Computed values

| compound | space group | case | functional | remark | result | observed |
|---|---|---|---|---|---|---|
| ScGa3N4 | Cm, #8 | - | r²SCAN | - | constant-volume heat capacity at 50 K 16.0 J/(mol K); constant-volume heat capacity at 100 K 52.8 J/(mol K); constant-volume heat capacity at 200 K 108.0 J/(mol K); constant-volume heat capacity at 298 K 143.2 J/(mol K); constant-volume heat capacity at 600 K 181.6 J/(mol K); constant-volume heat capacity at 1000 K 192.8 J/(mol K) | - |
| PbSn3Te4 | Cmmm, #65 | - | GGA-PBEsol | - | mean coefficient of linear thermal expansion at T = 300 K 19.06 10⁻⁶/K; Grüneisen coefficient at a temperature of 300 K 2.071; Cp(300 K) 204.08 J/(mol K); S(298.15 K) 410.72 J/(mol K) | - |
| SrPdAsO6 | P312, #149 | - | r²SCAN | - | energy above the hull (EAH) 96 meV/atom; E_coh 4.32 eV per atom; total density of states (TDOS) at EF 0.32 per eV per atom; γ_bare 6.84 mJ/(mol K²); crystallographic density Dx 5.09 g/cc | - |
| MgHf2Ni9 | P4/mmm, #123 | (001) in-plane biaxial strain of +1.6% | PBEsol+DMFT | - | Sommerfeld coefficient 43.33 mJ/(mol K²) | - |
| Y3NiAl3 | C2/m, #12 | - | r²SCAN | - | energy above the hull (EAH) 46 meV/atom; E_coh 4.46 eV per atom; total density of states (TDOS) at EF 0.70 per eV per atom; γ_bare 11.55 mJ/(mol K²); crystallographic density Dx 4.33 g/cc | - |
| calcium pyrovanadate (Ca2V2O7) | P-1, #2 | - | harmonic phonons in HSE06 (as a correction to r2SCAN's) | - | S_vib (298 K, HSE06) 213 J/(mol K); CV (298 K, harmonic, HSE06) 202 J/(mol K); HSE06 ratio of the top to the bottom of the first phonon gap (1 if gapless) 1.15; ω_max(Γ) (HSE06, no LO-TO splitting) 973 cm^-1; HSE06 imaginary soft-mode frequency (most negative value, 0 if none) 0 cm^-1; lowest HSE06 optical phonon frequency at Γ (negative if imaginary) 70 cm^-1 | standard entropy = 220.5 J/(mol K) (298 K), heat capacity = 208.8 J/(mol K) (296.03 K) |
| NASICON-type Na4Hf2Ge3O12 | - | - | r²SCAN | - | vibrational entropy at 50 K 48 J/(mol K); vibrational entropy at 100 K 153 J/(mol K); vibrational entropy at 200 K 346 J/(mol K); vibrational entropy at 298 K 496 J/(mol K); vibrational entropy at 600 K 813 J/(mol K); vibrational entropy at 1000 K 1067 J/(mol K) | - |
| Li2ZrP2 | P-3m1, #164 | - | r²SCAN | - | energy above the hull (EAH) 0.0 meV/atom; E_coh 4.21 eV per atom; total density of states (TDOS) at EF 0.03 per eV per atom; γ_bare 0.40 mJ/(mol K²); crystallographic density Dx 3.25 g/cc | - |
| orthorhombic Gd2TiO5 | - | - | r²SCAN | - | 300 K volume 14.05 Å³/atom; density ρ at T = 300 K 6.54 g/cc; static-lattice bulk modulus 141 GPa; bulk modulus B at 0 K 138 GPa; bulk modulus B at 300 K 136 GPa; constant-pressure heat capacity at 300 K 158.4 J/(mol K) | - |
| Ba3SrS4 | Cmmm | - | r2SCAN+rVV10 | - | constant-volume heat capacity at 50 K 74.4 J/(mol K); constant-volume heat capacity at 100 K 142.4 J/(mol K); constant-volume heat capacity at 200 K 181.6 J/(mol K); constant-volume heat capacity at 298 K 191.2 J/(mol K); constant-volume heat capacity at 600 K 197.6 J/(mol K); constant-volume heat capacity at 1000 K 198.4 J/(mol K) | - |
| ThPa2O6 | P-3m1, #164 | - | r²SCAN | - | energy above the hull (EAH) 15 meV/atom; E_coh 7.91 eV per atom; total density of states (TDOS) at EF 0.26 per eV per atom; γ_bare 5.58 mJ/(mol K²); crystallographic density Dx 10.47 g/cc; formation energy with SOC -3.949 eV per atom | - |
| Ca3Ni2Sn3 | C2/m, #12 | - | r²SCAN | - | energy above the hull (EAH) 38 meV/atom; E_coh 3.69 eV per atom; total density of states (TDOS) at EF 0.56 per eV per atom; γ_bare 10.48 mJ/(mol K²); crystallographic density Dx 5.23 g/cc; formation energy with SOC -0.527 eV per atom | - |
| Mg2Ge3O8 | C2/m | - | r²SCAN | - | vibrational entropy at 50 K 6 J/(mol K); vibrational entropy at 100 K 30 J/(mol K); vibrational entropy at 200 K 107 J/(mol K); vibrational entropy at 298 K 185 J/(mol K); vibrational entropy at 600 K 370 J/(mol K); vibrational entropy at 1000 K 526 J/(mol K) | - |
| TaVGe(100) surface | P4/nmm, #129 | slab thickness = 3.6 Å | PBEsol+DMFT | - | Sommerfeld coefficient 8.307 mJ/(mol K²) | - |
| amorphous Nb71Te29 oxide | - | - | r2SCAN+rVV10 | a learned potential made the glass | lattice vibrational entropy at 300 K 2.49 k_B per atom; ZPE 69.2 meV/atom | - |
| ScPtIn5 | P4/mmm, #123 | - | r²SCAN | - | energy above the hull (EAH) 29 meV/atom; E_coh 3.56 eV per atom; total density of states (TDOS) at EF 0.40 per eV per atom; γ_bare 6.51 mJ/(mol K²); crystallographic density Dx 8.64 g/cc; formation energy with SOC -0.453 eV per atom | - |
| PdPtS2 | I4122 | - | r²SCAN | - | mean coefficient of linear thermal expansion at T = 300 K 4.310 10⁻⁶/K; Grüneisen coefficient at a temperature of 300 K 0.792; Cp(300 K) 87.36 J/(mol K); S(298.15 K) 111.76 J/(mol K) | - |
| WIrCoCu | F-43m, #216 | - | PBEsol+DMFT | - | Sommerfeld coefficient 20.408 mJ/(mol K²) | - |
| Sn3TeSe8 | R-3m | - | r2SCAN+rVV10 | - | energy above the hull (EAH) 14 meV/atom; E_coh 3.20 eV per atom; total density of states (TDOS) at EF 0.05 per eV per atom; γ_bare 1.3 mJ/(mol K²); crystallographic density Dx 5.72 g/cc; formation energy with SOC -0.315 eV per atom | - |
| Cu2Au6Ge | C2/m | - | r²SCAN | - | energy above the hull (EAH) 66 meV/atom; E_coh 3.54 eV per atom; total density of states (TDOS) at EF 0.29 per eV per atom; γ_bare 6.12 mJ/(mol K²); crystallographic density Dx 15.71 g/cc; formation energy with SOC 0.031 eV per atom | - |
| NbVO5 | P4/n | - | a learned potential, harmonic, at constant volume, without any electrons' part, on a structure that the potential relaxed and DFT didn't | - | MLIP harmonic CV(298 K) 127.4 J/(mol K) | - |
| Ba5Tm8Zn4O21 | I4/m | - | r²SCAN | - | constant-volume heat capacity at 50 K 167 J/(mol K); constant-volume heat capacity at 100 K 399 J/(mol K); constant-volume heat capacity at 200 K 676 J/(mol K); constant-volume heat capacity at 298 K 798 J/(mol K); constant-volume heat capacity at 600 K 904 J/(mol K); constant-volume heat capacity at 1000 K 931 J/(mol K) | - |
| Cs3Cu2HgF9 | P-3m1, #164 | - | r²SCAN | - | energy above the hull (EAH) 52 meV/atom; E_coh 3.47 eV per atom; total density of states (TDOS) at EF 0.13 per eV per atom; γ_bare 4.8 mJ/(mol K²); crystallographic density Dx 6.23 g/cc; formation energy with SOC -2.257 eV per atom | - |
| copper silver sulfide (AgCuS) | Cmcm, #63 | - | r²SCAN | - | vibrational entropy at 50 K 26.7 J/(mol K); vibrational entropy at 100 K 55.8 J/(mol K); vibrational entropy at 200 K 96.3 J/(mol K); vibrational entropy at 298 K 123.3 J/(mol K); vibrational entropy at 600 K 174.0 J/(mol K); vibrational entropy at 1000 K 211.8 J/(mol K) | - |